r2SCAN+rVV10 gives AuInSn (space group Ima2) a unit cell volume (12 atoms) of 268.9 Å³ and a volume per atom of 22.41 Å³.